{"compound": "LiGeN", "space_group": "P63mc", "method": "r2SCAN", "conventional cell volume (Z = 2) [Å³]": 72.09}
{"compound": "NbFeTe₂", "space_group": "Pmna, orthorhombic", "method": "r²SCAN+rVV10", "conventional cell volume (16 atoms) [Å³]": 377.1}